When the (001) surface of NaBr·2H<sub>2</sub>O (P2<sub>1</sub>/c, No. 14) (H-terminated, with H, O, H (out of BrHO), H, BrO (out of BrHO) and Na beneath) is calculated with r2SCAN+rVV10, the calculated gap at face is 4.08 eV.

When the (0001) surface of CoSnF6 (R-3) (ending in half a plane of Co over 3 F) is calculated with r2SCAN+U, the calculated gap at face is 3.33 eV.

When the (01-1) surface of Fe<sub>5</sub>O<sub>16</sub>P<sub>4</sub> (P-1, No. 2) (FeO-terminated, with O beneath) is calculated with r2SCAN+U, the calculated gap at face is 0.96 eV.

When the (001) surface of CuAu-ordered copper indium sulfide (terminated by a half layer of Cu, with S beneath) is calculated with DFT (r2SCAN), the calculated gap at face is 0.32 eV.

When the (100) surface of gadolinium ruthenate (Gd<sub>2</sub>Ru<sub>2</sub>O<sub>7</sub>) (Fd-3m, No. 227) (terminated by a half layer of Gd<sub>2</sub>Ru<sub>2</sub>, with O beneath) is calculated with DFT (r2SCAN), the calculated gap at face is 0.13 eV.

When the (110) surface of BaLa2PtO5 (P4/mbm) (ending in La over half a plane of Ba2O2 and 2 O) is calculated with DFT (r2SCAN) (remark: The ionisation energy lies outside the usual range, so it may be wrong), the calculated gap at face is 0.83 eV.

We ran DFT (r2SCAN) on the (001) surface of monoclinic silicon pyrophosphate (P2<sub>1</sub>/c, No. 14) (O-terminated, with P beneath) and found that its calculated gap at face is 5.30 eV.

We ran r2SCAN+rVV10 on the (130) surface of BaLaAgTe2S (Cmcm) (ending in Ag over S) and found that its calculated gap at face is 1.32 eV.